DFT results

Compound & Space group & Theory & Remark & Result \\
\hline
tetradymite-type Sb2Te2Se & R-3m & r2SCAN+D3 & - & unit-cell volume (hexagonal axes) 464.5 Å³; number of formula units Z 3 \\
Mn3TeO8 & P1 & r2SCAN+U & - & unit-cell volume 124.0 Å³; number of atoms in the cell 12; volume per atom 10.33 Å³ \\
Fe3Cd & Cmmm, no. 65 & DFT (PBEsol) & doubtful: a reported test of magnetic order or of stability may not show what is said of it & cell volume V 105.4 Å³; number of atoms in the cell 8; volume per atom 13.17 Å³ \\
Ru2NiAl2 & I4mm, no. 107 & AM05 & - & unit cell volume (Z = 2) 126.6 Å³; volume per atom 12.66 Å³ \\
La4Sb2Te & I4/mmm, no. 139 & r2SCAN+rVV10 & - & volume of the conventional unit cell (28 atoms) 940.2 Å³; volume per atom 33.58 Å³ \\
CsMg2Cd2As3 & Pmmm, no. 47 & PET-MAD-S 1.6 (machine-learned potential) & - & cell volume V (Z = 1) 218.3 Å³ \\
RbKNaAs & P63mc & PET-OMAD-S (machine-learned potential) & - & conventional cell volume 268.7 Å³; number of formula units Z 2 \\
TaTiV2N4 & Pmm2, no. 25 & DFT (r2SCAN) & - & cell volume (Z = 1) 75.40 Å³ \\
ZnV2O6 & C2/c & DFT (r2SCAN) & - & unit cell volume (36 atoms) 370.4 Å³ \\
Rb2AgCrF6 & Fm-3m, no. 225 & r2SCAN+U & - & unit-cell volume 639.2 Å³; number of atoms in the cell 40 \\
rocksalt NiH & - & DFT (PBEsol) & - & conventional cell volume (Z = 4) 49.45 Å³; volume per atom 6.181 Å³ \\
Tl2Te3 & C2/c, no. 15 & DFT (r2SCAN) & - & cell volume 695.0 Å³; number of formula units Z 4 \\
Sr4Pt3P & Pmm2, no. 25 & DFT (r2SCAN) & - & cell volume 214.6 Å³; number of atoms in the cell 8 \\
Cu4Zn2SiGeSe6Te2 & Pm, no. 6 & hybrid DFT (HSE06) & - & conventional cell volume (16 atoms) 369.2 Å³ \\
CaDyNi3P3O & P4/nmm, no. 129 & DFT (r2SCAN) & - & unit cell volume (Z = 2) 258.7 Å³ \\
Y2STe2 & Amm2, no. 38 & PET-OMat-S (machine-learned potential) & - & unit cell volume 342.2 Å³; number of formula units Z 2 \\
Ti2NbSnN & Cmcm, no. 63 & DFT (r2SCAN) & - & volume of the conventional unit cell (20 atoms) 304.8 Å³; volume per atom 15.24 Å³ \\
Na4RuH6 & P4/mnc, no. 128 & DFT (r2SCAN) & - & cell volume (Z = 2) 291.9 Å³ \\
ScMoB2 & Amm2, no. 38 & SevenNet-l3i5 (machine-learned potential) & - & cell volume V 92.07 Å³; number of atoms in the cell 8 \\
PbBiSbTe4 & P2_1/m, no. 11 & rev-vdW-DF2 & - & unit cell volume (14 atoms) 476.4 Å³ \\
WAu4 & I4/m, no. 87 & DFT (PBEsol) & - & unit-cell volume (Z = 2) 165.9 Å³ \\
Tl2O & R-3m & r2SCAN+rVV10 & - & unit cell volume (hexagonal axes, Z = 6) 408.4 Å³; volume per atom 22.69 Å³ \\
A15 Ti3Ir & - & HSEsol & - & unit cell volume (8 atoms) 121.4 Å³; volume per atom 15.18 Å³ \\
SnGeSi2O8 & P1, no. 1 & DFT (PBEsol) & - & unit-cell volume 185.3 Å³; number of atoms in the cell 12 \\
AuSbAs & P2_13, no. 198 & r2SCAN+SOC & - & cell volume 272.6 Å³; number of atoms in the cell 12 \\
PtHf2S5 & P-1, no. 2 & r2SCAN+rVV10 & - & unit cell volume 345.1 Å³; number of atoms in the cell 16 \\
MgHgAs2O7 & C2, no. 5 & MACE-MPA-0 (machine-learned potential) & doubtful: it relaxed to a cell whose proportions differ from the given one's by over 8% & unit-cell volume 613.9 Å³; number of atoms in the cell 44 \\
HgAlSiSb3 & C222_1, no. 20 & r2SCAN+rVV10 & - & cell volume (24 atoms) 707.8 Å³ \\
CaMgRh2Ge2 & P4mm, no. 99 & DFT (r2SCAN) & - & unit cell volume (Z = 1) 112.8 Å³; volume per atom 18.80 Å³ \\
SnSi2 & I4/mmm, no. 139 & MACE-MPA-0 (machine-learned potential) & - & unit cell volume 118.9 Å³; number of formula units Z 2 \\
Al3N2P & P3m1, no. 156 & DFT (r2SCAN) & - & unit cell volume 79.39 Å³; number of formula units Z 1 \\
PbFI & P4/nmm, no. 129 & DFT (r2SCAN) & - & unit cell volume 166.4 Å³; number of atoms in the cell 6 \\